AgIn6Sn3 (P21/m) | DFT (r2SCAN) | atomisation energy per atom: 2.65 eV per atom | total DOS at the Fermi energy: 0.40 per eV per atom | γ_bare: 9.4 mJ/(mol K²) | density: 7.24 g/cm3 | formation energy with SOC: 0.050 eV per atom
Tl3PaU2Te6 (No. 12) | r²SCAN+rVV10 | atomisation energy per atom: 4.22 eV per atom | total DOS at the Fermi energy: 0.26 per eV per atom | γ_bare: 7.4 mJ/(mol K²) | density: 8.31 g/cm3 | formation energy with SOC: -0.753 eV per atom